DFT results

Ba2MnTcO6 (Fm-3m), double counting: following, kelvin: 600 by PBEsol+DMFT at 600 K, paramagnetic -> E_g (DMFT, paramagnetic) 0.0 eV, largest long-time local moment (z component, paramagnetic DMFT) 4.8 Bohr magnetons, maximum DMFT instantaneous local moment √⟨m_z²⟩ 4.78 Bohr magnetons
lithium nickel chromium oxide (LiNiCrO3) (C2/m), double counting: following, kelvin: 600 by PBEsol+DMFT at 600 K, paramagnetic -> E_g (DMFT, paramagnetic) 2.8 eV, largest long-time local moment (z component, paramagnetic DMFT) 2.9 Bohr magnetons, maximum DMFT instantaneous local moment √⟨m_z²⟩ 3.05 Bohr magnetons